r2SCAN predicts that CaLaPt5Ge2 [P4/mmm] has a nearest neighbours (Pt–Ge) of 2.46 Å, a nearest neighbours (La–Pt) of 3.02 Å, a nearest neighbours (Pt–Pt) of 3.02 Å and a nearest neighbours (Ca–Pt) of 3.26 Å.
r2SCAN gives La(H2PO2)3 [P-1] a nearest neighbours (H–P) of 1.40 Å, a nearest neighbours (P–O) of 1.51 Å and a nearest neighbours (La–O) of 2.45 Å.
r2SCAN+U predicts that dilithium cuprate (Li2CuO2) [C2/m] has a nearest neighbours (Li–O) of 1.95 Å and a nearest neighbours (Cu–O) of 1.97 Å.
r2SCAN+rVV10 gives TlAuBr3 [Cmc21] a nearest neighbours (Au–Br) of 2.45 Å and a nearest neighbours (Tl–Br) of 3.36 Å.
r2SCAN predicts that ZrNiP [P63/mmc] has a nearest neighbours (Ni–P) of 2.15 Å and a nearest neighbours (Zr–P) of 2.83 Å.
r2SCAN gives Ba2Au6Si3 [P-62m] a nearest neighbours (Au–Si) of 2.49 Å and a nearest neighbours (Ba–Au) of 3.23 Å.
r2SCAN gives Ag2Au3Ga2 [C2/m] a nearest neighbours (Au–Ga) of 2.63 Å and a nearest neighbours (Ag–Ga) of 2.81 Å.
r2SCAN gives Na4CdPt3O8 [C2/m] a nearest neighbours (Pt–O) of 2.03 Å, a nearest neighbours (Na–O) of 2.20 Å and a nearest neighbours (Cd–O) of 2.23 Å.
r2SCAN+rVV10 gives C38H12F10N4 [P-1] a nearest neighbours (C–H) of 1.07 Å, a nearest neighbours (C–N) of 1.31 Å, a nearest neighbours (C–F) of 1.33 Å and a nearest neighbours (C–C) of 1.35 Å.
r2SCAN gives KSmP2S6 [P21] a nearest neighbours (P–S) of 1.97 Å, a nearest neighbours (Sm–S) of 2.91 Å and a nearest neighbours (K–S) of 3.20 Å.
r2SCAN gives RhPt2Ge4 [C2/m] a nearest neighbours (Pt–Ge) of 2.50 Å and a nearest neighbours (Rh–Ge) of 2.50 Å.
r2SCAN gives LaRh3Pd2 [P6/mmm] a nearest neighbours (Rh–Rh) of 2.65 Å, a nearest neighbours (Rh–Pd) of 2.66 Å and a nearest neighbours (La–Pd) of 3.06 Å.
r2SCAN+rVV10 gives Cs3In2I7 [I4/mmm] a nearest neighbours (In–I) of 2.99 Å and a nearest neighbours (Cs–I) of 3.79 Å.
r2SCAN+rVV10 gives Cs3OsCl7 [P4/mbm] a nearest neighbours (Os–Cl) of 2.33 Å and a nearest neighbours (Cs–Cl) of 3.42 Å.
r2SCAN gives Ni5Se8 [F-43m] a nearest neighbours (Ni–Se) of 2.29 Å.
r2SCAN+rVV10 gives Ga2(SO4)(TeO3)(OH)2 [P21/m] a nearest neighbours (H–O) of 0.97 Å, a nearest neighbours (S–O) of 1.46 Å, a nearest neighbours (Te–O) of 1.92 Å and a nearest neighbours (Ga–O) of 1.93 Å.